DFT results

r2SCAN+U run on K2Fe(SO4)2·6H2O in P21/c, No. 14 finished: Pugh's ratio B/G = 2.44, longitudinal speed of sound = 4.36 km/s, transverse speed of sound = 2.24 km/s, average acoustic velocity = 2.51 km/s, T_Debye = 341 K, κ_min = 1.0 W/m-K
r²SCAN run on La2YMg9 in R-3m, No. 166 (remark: metallic, and in good metals electrons carry most of the heat) finished: Pugh's ratio B/G = 2.11, longitudinal speed of sound = 4.58 km/s, transverse speed of sound = 2.47 km/s, average acoustic velocity = 2.76 km/s, T_Debye = 275 K, κ_min = 0.59 W/m-K
r²SCAN run on K2PaF7 in C2/c, No. 15 finished: Pugh's ratio B/G = 2.72, longitudinal speed of sound = 3.49 km/s, transverse speed of sound = 1.73 km/s, average acoustic velocity = 1.94 km/s, T_Debye = 233 K, κ_min = 0.63 W/m-K
r²SCAN run on HfOS in P213, No. 198 finished: Pugh's ratio B/G = 2.33, longitudinal speed of sound = 5.38 km/s, transverse speed of sound = 2.81 km/s, average acoustic velocity = 3.14 km/s, T_Debye = 377 K, κ_min = 0.99 W/m-K
r²SCAN run on LiSr2Ge3 in Fmmm, No. 69 (remark: metallic, and in good metals electrons carry most of the heat) finished: Pugh's ratio B/G = 1.26, longitudinal speed of sound = 4.52 km/s, transverse speed of sound = 2.81 km/s, average acoustic velocity = 3.10 km/s, T_Debye = 315 K, κ_min = 0.66 W/m-K
r²SCAN run on Sr2CuF6 in Cmce finished: Pugh's ratio B/G = 2.33, longitudinal speed of sound = 5.13 km/s, transverse speed of sound = 2.68 km/s, average acoustic velocity = 3.00 km/s, T_Debye = 363 K, κ_min = 0.96 W/m-K
r2SCAN+rVV10 run on CdTlSb in Pnma, No. 62 finished: Pugh's ratio B/G = 3.37, longitudinal speed of sound = 2.64 km/s, transverse speed of sound = 1.22 km/s, average acoustic velocity = 1.37 km/s, T_Debye = 133 K, κ_min = 0.30 W/m-K
r²SCAN run on Ba4Ga3Ge in Pmm2, No. 25 (remark: metallic, and in good metals electrons carry most of the heat) finished: Pugh's ratio B/G = 1.61, longitudinal speed of sound = 3.04 km/s, transverse speed of sound = 1.77 km/s, average acoustic velocity = 1.96 km/s, T_Debye = 178 K, κ_min = 0.34 W/m-K
r²SCAN run on Sc2NiCuC in P4/mmm, No. 123 (remark: metallic, and in good metals electrons carry most of the heat) finished: Pugh's ratio B/G = 2.02, longitudinal speed of sound = 6.54 km/s, transverse speed of sound = 3.57 km/s, average acoustic velocity = 3.98 km/s, T_Debye = 483 K, κ_min = 1.3 W/m-K
r²SCAN run on TiVS3 in P21/m, No. 11 finished: Pugh's ratio B/G = 1.45, longitudinal speed of sound = 5.97 km/s, transverse speed of sound = 3.57 km/s, average acoustic velocity = 3.95 km/s, T_Debye = 453 K, κ_min = 1.1 W/m-K
r²SCAN run on CaAu2Al3 in C2/m, No. 12 (remark: metallic, and in good metals electrons carry most of the heat) finished: Pugh's ratio B/G = 2.34, longitudinal speed of sound = 4.45 km/s, transverse speed of sound = 2.32 km/s, average acoustic velocity = 2.60 km/s, T_Debye = 288 K, κ_min = 0.70 W/m-K
r²SCAN run on NdAlH6 in R-3m, No. 166 finished: Pugh's ratio B/G = 1.38, longitudinal speed of sound = 6.05 km/s, transverse speed of sound = 3.67 km/s, average acoustic velocity = 4.06 km/s, T_Debye = 576 K, κ_min = 1.7 W/m-K